Simulation summary

r2SCAN+rVV10 run on RhBi2 (#58) finished: total DOS at the Fermi energy calculated with SOC = 0.31 per eV per atom
HSE06 run on YbHgSn (#186), +1% (0001) biaxial strain finished: total energy per atom referenced to zero strain = 2.100 meV per atom, avg. in-plane stress (+ = tension) = 1.220 GPa
r2SCAN+rVV10 run on Fe5Ni7 (#123) finished: magnetic moment per atom = 1.61 μB/atom
r²SCAN run on AuAs (#63), in the AuSb lattice finished: average nearest-neighbor distance = 2.619 Å, mean bond length between the As site and its 5 nearest neighbours = 2.759 Å
r2SCAN with HSE06 band edges run on orthorhombic BeSiN2 (#33), Be_Si center finished: zero-phonon line for electron capture in charge state -1 = 4.31 eV, relaxation energy for electron capture in charge state -1 = 1.11 eV, average phonon energy for electron capture in charge state -1 = 86 meV, S (Huang–Rhys, lower bound) for e⁻ capture at q = -1 = 12.9, classical CC-diagram barrier to nonradiative electron trapping by a defect of charge -1 = 2.30 eV, emission peak energy for radiative electron capture in charge state -1 = 3.20 eV
r²SCAN run on CaRhF6 (#12) finished: energy offset ΔE to the next same-spin valence band = 0.00 eV
r²SCAN run on La5Ni2Ag (I4/mcm) finished: μ_0M_s = 0.077 T, spin polarization at the Fermi level = -3 %
r²SCAN run on Rb4SnO4 (P212121) finished: shear modulus G = 11.9 GPa, elastic modulus (E) = 31.4 GPa
r²SCAN run on Ti4VFe (#12) finished: ρλ product along the least favorable axis = 25.5 ×10⁻¹⁶ Ω m²
r²SCAN run on TaNbON (Ta content 25%) (#14), random mixed crystal finished: mean nearest-neighbour Ta–O distance = 2.07 Å, mean nearest-neighbour Ta–N distance = 2.11 Å, mean nearest-neighbour Nb–O distance = 2.08 Å, mean nearest-neighbour Nb–N distance = 2.11 Å
r2SCAN+rVV10 run on C42H30N2O2 (#2) finished: hole effective mass at 14 degrees from the crystallographic a direction = 4.2 mₑ, m*_h (18° off [1−10]) = 9.5 mₑ, effective mass of holes at 16° to the ab-plane normal = 23 mₑ
HSE06 run on Ca2SiO4 (#11) finished: calculated E_g = 6.45 eV